First-principles data

Crystal & Symmetry & System & expt. & Method & Remark & Result \\
\hline
CsH3Cu2S2O10 & C2/m, #12 & - & - & PBEsol & - & shear modulus (VRH average) 15.84 GPa; Young's modulus E in the Hill approximation 38.82 GPa; Voigt-Reuss-Hill Poisson ratio ν_VRH 0.226; polycrystalline P-wave velocity 3.535 km s⁻¹; transverse sound velocity vt of the polycrystalline aggregate 2.105 km s⁻¹; elastic-constant Debye temperature TD 298.4 K \\
SrCaCuO2Br2 & I4mm, #107 & - & - & r2SCAN+rVV10 & - & E_hull 7 meV per atom; cohesive energy (E_coh) 4.64 eV atom⁻¹; density 4.82 g/cm³ \\
α-quartz SiO2 & P3221 & B on Si's site next to interstitial F & - & HSE06 & B_Si–F_i(0) can rearrange into a lower defect; B_Si–F_i can rearrange into a lower defect & (0/-1) CTL above the VBM 3.87 eV; (0/-1) CTL below the CBM 3.91 eV \\
Ta3NbC (110) & C2/m, #12 & d_slab = 6.3 Å & - & PET-OMat-S (machine-learned potential) & - & surface energy 2.86 J m⁻² \\
ordered Mg0.5Zn0.5Ni & P4/mmm, #123 & - & - & r²SCAN & - & perceptual lightness L* 80; CIELAB a* 0.00; CIE b* 17; CIELAB chroma 17 \\
Ca2SnO4 & Pbam & -1.5% biaxial strain in the (010) plane & unstrained Ca2SnO4 (Pbam): band gap = 5.05 eV & HSEsol & - & computed bandgap 4.60 eV \\
Hf4ZnInN2 & P-6m2, #187 & - & - & PBEsol & - & mean atomic volume 15.8 A^3/atom \\
Hf2Ti3Fe6Co2Sn3 & R-3m, #166 & - & - & r²SCAN & - & net magnetization 0.00 μ_B/atom \\
Cu2CdSiTe2S2 & C2 & electrons & - & r2SCAN + SOC & - & peak τ-scaled power factor σS²/τ at room temperature 4.3 ×10¹⁰ W/(m K² s); peak τ-scaled power factor σS²/τ at 600 K 15 ×10¹⁰ W/(m K² s); peak τ-scaled power factor σS²/τ at 900 K 29 ×10¹⁰ W/(m K² s) \\
ordered Rb0.5Na0.5BBr4 & R-3, #148 & - & - & r²SCAN & - & r²SCAN bandgap excluding SOC 5.28 eV \\
LaLuMgIn & F-43m, #216 & - & - & r²SCAN & - & density 6.77 g/cm³; energy relative to competing phases 49 meV per atom; cohesive energy (E_coh) 3.45 eV atom⁻¹; D(EF) 0.70 per eV per atom \\
Nb12Rh3Ir & Pmmm, #47 & - & - & r²SCAN & - & modulus of rigidity (G) 98.3 GPa; elastic modulus (E) 257 GPa; Poisson's ratio 0.30; density 9.83 g/cm³; modulus of hydrostatic compression 218 GPa; universal anisotropy index A^U 0.59 \\
rutile-type IrO2 (110)/trigonal ZrS2 (0001) & - & - & - & r2SCAN+rVV10 & - & shortest nearest-neighbour distance across the interface 1.62 Å; interface dipole Δ 0.70 eV \\
Co5NiPt3 & P31m, #157 & - & - & SOGGA11 & - & net magnetization 1.15 μ_B/atom \\
C16H10AuN6NaS6 & P21/c, #14 & - & - & r2SCAN+rVV10 & - & nearest-neighbour bond length d(Na–N) 2.43 Å \\
BaAgGaSn2 & I-4m2, #119 & - & - & r²SCAN & - & Ba 5d partial density of states at the Fermi level per eV per Ba atom 0.18; Ag 4d partial density of states at the Fermi level per eV per Ag atom 0.044; Ga 4s partial density of states at the Fermi level per eV per Ga atom 0.11; Ga 4p partial density of states at the Fermi level per eV per Ga atom 0.16; Sn 5s partial density of states at the Fermi level per eV per Sn atom 0.030; Sn 5p partial density of states at the Fermi level per eV per Sn atom 0.29 \\
Y2Ir3Ge5 & Cmc21, #36 & - & - & r²SCAN & - & Ge 4p orbital occupancy per atom 2.7; band center ε_4p − EF of occupied Ge states -3.67 eV \\
CaMg2(PO4)2 & P-3 & - & - & r²SCAN & - & average Ca Bader charge 1.69 e; average Mg Bader charge 1.77 e; average P Bader charge 3.89 e; average O Bader charge -1.62 e \\
PtAuAs2 & P-3m1, #164 & - & - & WC & - & formation energy per atom -0.09 eV atom⁻¹ \\
LaCu3Zn2 & Cmcm, #63 & - & - & r²SCAN & - & La 5d partial density of states at the Fermi level per eV per La atom 0.83; La 4f partial density of states at the Fermi level per eV per La atom 0.10; Cu 3d partial density of states at the Fermi level per eV per Cu atom 0.069; Zn 3d partial density of states at the Fermi level per eV per Zn atom 0.008 \\
alunite (KAl3(SO4)2(OH)6) & - & - & - & r²SCAN & - & S 3p orbital occupancy per atom 1.2; centre of gravity of the occupied S 3p states with respect to the top of the valence band -6.55 eV; O 2p orbital occupancy per atom 5.0; centre of gravity of the occupied O 2p states with respect to the top of the valence band -3.04 eV \\
ordered MoSe1.5S0.5 & P-6m2, #187 & - & - & r2SCAN+rVV10 & - & frequency-pressure slope of the highest phonon mode 3.0 cm-1/GPa; Grüneisen parameter of the highest-frequency mode 0.26; lowest Grüneisen parameter among modes from 50 cm-1 upward 0.18; K0 39 GPa \\
YAl3N4 & Pmm2, #25 & - & - & PBEsol & - & ε(0) 11.0 \\
BaMgO2 & Cmcm, #63 & barium-site neodymium (Nd_Ba) & - & r2SCAN with HSE06 band edges & further charges may be stable; 4f levels left out & (+1/0) CTL above the VBM 4.24 eV \\
Ti2Al3 & P4/m, #83 & - & - & PET-MAD-S 1.6 (machine-learned potential) & - & frequency of the lowest Γ-point optical mode (negative values denote imaginary frequencies) 200.0 cm-1 \\
Rb2AuBr & Cmcm & - & - & HSE06 & - & computed minimum direct energy gap 0.71 eV; bandgap calculated with spin–orbit coupling (SOC) 0.74 eV; computed lowest direct energy gap with spin–orbit effects 0.74 eV \\
Ga4SnO7 & Pmn21, #31 & electrons & - & HSE06 + SOC & - & peak τ-scaled power factor σS²/τ at room temperature 3.7 ×10¹⁰ W/(m K² s); peak τ-scaled power factor σS²/τ at 600 K 9.4 ×10¹⁰ W/(m K² s); peak τ-scaled power factor σS²/τ at 900 K 16 ×10¹⁰ W/(m K² s) \\
KSnH & Ama2, #40 & - & - & LDA & - & harmonic average of the effective mass of holes over crystal directions 0.513 m_0; shear modulus (VRH average) 10.47 GPa; Young's modulus E in the Hill approximation 26.50 GPa; Voigt-Reuss-Hill Poisson ratio ν_VRH 0.265; polycrystalline P-wave velocity 3.047 km s⁻¹ \\
CoPt4Zn & P4/mmm & - & - & rVV10 & without LO-TO splitting & ω_max(Γ) 234 cm-1 \\
LiHgRhF6 & P-31c, #163 & - & - & r²SCAN & - & E_hull 0.0 meV per atom; cohesive energy (E_coh) 3.48 eV atom⁻¹; density 6.11 g/cm³; formation energy per atom including spin-orbit coupling -2.058 eV atom⁻¹ \\
La2EuS4 & I-42d, #122 & - & - & r²SCAN & - & average atomic basin volume of lanthanum from Bader analysis 20.5 Å3; average atomic basin volume of europium from Bader analysis 19.0 Å3; average atomic basin volume of sulfur from Bader analysis 26.9 Å3 \\
CsSnTaS5 & P-1 & - & - & r2SCAN+rVV10 & - & Cs 5p orbital occupancy per atom 6.0; centre of gravity of the occupied Cs 5p states with respect to the top of the valence band -7.33 eV; Sn 5s orbital occupancy per atom 1.2; centre of gravity of the occupied Sn 5s states with respect to the top of the valence band -7.92 eV; Sn 5p orbital occupancy per atom 2.0; Ta 5d orbital occupancy per atom 3.5 \\